With r2SCAN, we obtain for LaHf2Rh2 intermetallic in I4/mmm a density of states at the Fermi level of 0.81 per eV per atom.

Calculations on Y7Pd2Se2 (yttrium palladium selenide) in Imm2 with r2SCAN yield a density of states at the Fermi level of 0.64 per eV per atom.

Calculations on GdIr4B4 (gadolinium iridium boride) in P4_2/n with r2SCAN yield a density of states at the Fermi level of 0.23 per eV per atom.

With r2SCAN, we obtain for Pt7InAs2 (platinum indium arsenide) in I4/mmm a density of states at the Fermi level of 0.28 per eV per atom.

Calculations on NbCo4Au in F-43m with r2SCAN yield a density of states at the Fermi level of 0.97 per eV per atom.

Calculations on Zr3PTe3 in P21/m with r²SCAN+rVV10 yield a density of states at the Fermi level of 0.42 per eV per atom.

Calculations on VMnAl intermetallic in P4/nmm with r2SCAN yield a density of states at the Fermi level of 0.60 per eV per atom.

With r2SCAN, we obtain for ZrTi4Ga2 intermetallic in Cmmm a density of states at the Fermi level of 0.64 per eV per atom.

With r2SCAN, we obtain for TbMnGe (terbium manganese germanide) in Pnma a density of states at the Fermi level of 0.51 per eV per atom.

With r2SCAN, we obtain for BaSrSn6 in R-3m a density of states at the Fermi level of 0.46 per eV per atom.

Calculations on Zr3In7 intermetallic in C2/m with r2SCAN yield a density of states at the Fermi level of 0.44 per eV per atom.

With r2SCAN, we obtain for HfCu6Ga6 intermetallic in Immm a density of states at the Fermi level of 0.21 per eV per atom.

Calculations on Au4InSn2Bi intermetallic in I4/mmm with r2SCAN yield a density of states at the Fermi level of 0.38 per eV per atom.

Calculations on Fe3Ta2Se8 (iron tantalum selenide) in Pbam with r2SCAN yield a density of states at the Fermi level of 0.18 per eV per atom.

With r2SCAN, we obtain for FeNiAs6 (iron nickel arsenide) in C2/m a density of states at the Fermi level of 0.012 per eV per atom.

Calculations on ScMgPt5Si2 (scandium magnesium platinum silicide) in P4/mmm with r2SCAN yield a density of states at the Fermi level of 0.42 per eV per atom.